DFT results

1. Cs2Sn2Se3 (P-1): r²SCAN+rVV10 NN Sn–Se separation 2.68 Å, NN Cs–Se separation 3.56 Å
2. Hf2Fe3Ge (R-3m): r²SCAN nearest-neighbour spacing d(Fe–Fe) 2.48 Å, NN Fe–Ge separation 2.51 Å, NN Hf–Fe separation 2.90 Å
3. BiSnSbO6 (P-31c): r²SCAN NN Sb–O separation 1.99 Å, NN Sn–O separation 2.07 Å, NN Bi–O separation 2.40 Å
4. BaCr2AsO10 (P-1, triclinic): r²SCAN nearest-neighbour spacing d(O–O) 1.47 Å, NN Cr–O separation 1.59 Å, NN As–O separation 1.63 Å, NN Ba–O separation 2.72 Å
5. Sr4Ca (C2/m, monoclinic): r²SCAN NN Sr–Ca separation 4.15 Å
6. ZnBeS2 (I-42d): r²SCAN NN Be–S separation 2.12 Å, NN Zn–S separation 2.32 Å
7. CrAu14Al (Amm2): r²SCAN NN Au–Al separation 2.61 Å, NN Cr–Au separation 2.82 Å, nearest-neighbour spacing d(Au–Au) 2.83 Å
8. Sr2ErGaS5 (Cmc21, orthorhombic): r²SCAN NN Ga–S separation 2.21 Å, NN Er–S separation 2.60 Å, NN Sr–S separation 2.98 Å
9. BaAuIn (P-6m2, hexagonal): r²SCAN NN Au–In separation 2.83 Å, NN Ba–Au separation 3.62 Å
10. C16H24B2P2 (P-1): r²SCAN+rVV10 NN C–H separation 1.08 Å, NN H–B separation 1.21 Å, nearest-neighbour spacing d(C–C) 1.39 Å, NN C–P separation 1.80 Å
11. C6H11Cl13N2Zn6 (C2, monoclinic): r²SCAN+rVV10 NN H–C separation 1.08 Å, NN N–C separation 1.33 Å, NN Zn–Cl separation 2.22 Å
12. Co4ZnGa3 (R-3m): r²SCAN NN Co–Ga separation 2.44 Å, NN Co–Zn separation 2.48 Å
13. Ti2TaZn (P4/mmm, tetragonal): r²SCAN NN Ti–Zn separation 2.78 Å, NN Ti–Ta separation 2.81 Å
14. LaScGaAl (F-43m, cubic): r²SCAN NN La–Ga separation 3.11 Å, NN Sc–Al separation 3.11 Å, NN Sc–Ga separation 3.11 Å
15. ZrTaFe2 (Fm-3m, cubic): r²SCAN NN Ta–Fe separation 2.70 Å, NN Zr–Fe separation 2.70 Å
16. Tl2Cr2SnS6 (P-31m, trigonal): r²SCAN NN Cr–S separation 2.44 Å, NN Sn–S separation 2.56 Å, NN Tl–S separation 3.22 Å
17. ScMgNi2 (Fm-3m, cubic): r²SCAN NN Mg–Ni separation 2.67 Å, NN Sc–Ni separation 2.67 Å
18. Ag2Ga3Al (C2/m, monoclinic): r²SCAN NN Ag–Ga separation 2.64 Å, NN Ga–Al separation 2.65 Å
19. Zr4IrCu (I422): r²SCAN NN Ir–Cu separation 2.67 Å, NN Zr–Cu separation 2.81 Å
20. Ba2AgZn3Al4 (P-4m2, tetragonal): r²SCAN NN Ag–Al separation 2.64 Å, NN Zn–Al separation 2.64 Å, NN Ba–Zn separation 3.48 Å
21. KGaPo2 (I4/mcm, tetragonal): r²SCAN+rVV10 NN Ga–Po separation 2.75 Å, nearest-neighbour spacing d(K–K) 3.56 Å
22. Li2Y2US6 (C2/m, monoclinic): r²SCAN NN U–S separation 2.67 Å, NN Y–S separation 2.71 Å, NN Li–S separation 2.72 Å
23. YSc2Ni4Ge4 (Immm, orthorhombic): r²SCAN NN Ni–Ge separation 2.40 Å, NN Sc–Ge separation 2.76 Å, NN Y–Ge separation 2.87 Å
24. Nb4C2AsS (P-6m2, hexagonal): r²SCAN NN Nb–C separation 2.22 Å, NN Nb–S separation 2.62 Å, NN Nb–As separation 2.68 Å
25. Mg2Cu3Zn (R-3m): r²SCAN NN Cu–Zn separation 2.46 Å, NN Mg–Cu separation 2.89 Å
26. Ba2PmUO6 (Fm-3m, cubic): r²SCAN+U NN U–O separation 2.14 Å, NN Pm–O separation 2.30 Å, NN Ba–O separation 3.14 Å
27. PaHSeCl (R3m, rhombohedral): r²SCAN+rVV10 NN Pa–H separation 2.25 Å, NN H–Cl separation 2.82 Å, NN Pa–Se separation 2.85 Å
28. SrMgCu2 (P63/mmc): r²SCAN NN Mg–Cu separation 2.60 Å, NN Sr–Cu separation 3.03 Å
29. Eu(TeO3)I (P21/c, monoclinic): r²SCAN+rVV10 NN Te–O separation 1.88 Å, NN Eu–O separation 2.35 Å, NN Eu–I separation 3.25 Å
30. SrCaSnCl6 (P42nm, tetragonal): r²SCAN+rVV10 NN Ca–Cl separation 2.73 Å, NN Sn–Cl separation 2.82 Å, NN Sr–Cl separation 2.86 Å
31. ScZr9In2 (P4/mmm): r²SCAN nearest-neighbour spacing d(Zr–Zr) 3.14 Å, NN Sc–Zr separation 3.17 Å, NN Zr–In separation 3.17 Å
32. LaY2Ru2 (P4/mbm): r²SCAN NN Y–Ru separation 2.89 Å, NN La–Ru separation 3.04 Å